{"compound": "SnGe2SeTe2", "space_group": "Cm", "method": "PET-OMat-S (machine-learned potential)", "unit cell volume (12 atoms) [Å³]": 341.6}
{"compound": "Zr3SSe3Te2", "space_group": "P3m1", "method": "HSE06+D3(BJ)", "unit cell volume [Å³]": 222.8, "number of formula units Z": 1, "volume per atom [Å³]": 24.75}
{"compound": "MgAg2Cu", "space_group": "#225", "method": "EAM (force field)", "unit cell volume (16 atoms) [Å³]": 277.8, "volume per atom [Å³]": 17.37}
{"compound": "PbC8Bi", "space_group": "#47", "method": "r²SCAN+rVV10", "unit cell volume [Å³]": 155.9, "number of atoms in the cell": 10}
{"compound": "ZrCuGa", "space_group": "#216", "method": "PET-OMAD-S (machine-learned potential)", "unit cell volume [Å³]": 206.8, "number of formula units Z": 4}
{"compound": "Ba2CoZnN", "space_group": "#123", "method": "HSE06", "unit cell volume (5 atoms) [Å³]": 118.2}
{"compound": "Cu2InAlO4", "space_group": "#12", "method": "SevenNet-0+D3(BJ) (machine-learned potential)", "unit cell volume [Å³]": 191.5, "number of formula units Z": 2}
{"compound": "CsCl-type cesium iodide", "method": "PBE", "unit cell volume [Å³]": 101.5, "number of atoms in the cell": 2, "volume per atom [Å³]": 50.74}
{"compound": "BaHg2", "space_group": "#74", "method": "r²SCAN+rVV10", "unit cell volume [Å³]": 363.7, "number of atoms in the cell": 12, "volume per atom [Å³]": 30.31}
{"compound": "ZnSiAsP", "space_group": "I212121", "method": "WC", "unit cell volume (Z = 4) [Å³]": 326.0}
{"compound": "Ga2AlSb3", "space_group": "#156", "method": "PBEsol+D3(BJ)", "unit cell volume (Z = 1) [Å³]": 167.2}
{"compound": "NiRh2Al3", "space_group": "#164", "method": "PBEsol", "unit cell volume (Z = 1) [Å³]": 76.66, "volume per atom [Å³]": 12.78}
{"compound": "CrTa3S6", "space_group": "#182", "method": "r2SCAN", "unit cell volume (20 atoms) [Å³]": 351.4}
{"compound": "Hf5Sn2N4", "space_group": "#187", "method": "r2SCAN", "unit cell volume [Å³]": 161.6, "number of atoms in the cell": 11, "volume per atom [Å³]": 14.69}
{"compound": "BeZn3S4", "space_group": "#121", "method": "r2SCAN", "unit cell volume [Å³]": 290.3, "number of formula units Z": 2}
{"compound": "Nd3TaO7", "space_group": "#63", "method": "r²SCAN+rVV10", "unit cell volume (44 atoms) [Å³]": 624.4}